DFT results

compound; space group; functional; optical reflectivity R at 450 nm [%]; optical reflectivity R at 550 nm [%]; optical reflectivity R at 633 nm [%]; optical reflectivity R at 650 nm [%]
Rh3PtIn4; I4/mmm; r²SCAN; 39; 46; 48; 49
Au6InTi2; C2/m, #12; r²SCAN; 52; 55; 55; 56
MgNiGa6; R-3m; r²SCAN; 71; 73; 65; 66
La2NiPd3Ga2; P3m1; r²SCAN; 43; 49; 47; 48
GaO2Sn; R-3m, #166; r²SCAN; 64; 69; 69; 69
Ba3In2Sn7; R-3m, #166; r²SCAN; 64; 66; 70; 71
rhombohedral C6Ca; -; r²SCAN; 60; 64; 72; 73
CrNi3Sb4; P-3m1, #164; r²SCAN; 43; 50; 56; 56
CuGa5Pd; C2/c, #15; r²SCAN; 72; 70; 73; 73
IrMoRh2; Amm2, #38; r²SCAN; 69; 66; 65; 65
Ba3Bi2O9Sc; P-3m1, #164; r²SCAN; 16; 18; 14; 14
Ca2IrNPd; P4/mmm, #123; r²SCAN; 56; 57; 58; 59
PtSn2Sr2; C2/m, #12; r²SCAN; 46; 42; 42; 42
Y4Ni3Ge8; Pmm2; r²SCAN; 48; 50; 50; 50
SeSn3Ti5; P6_3/mcm, #193; r²SCAN; 45; 45; 49; 51
V3Zn; Cmmm, #65; r²SCAN; 52; 55; 55; 55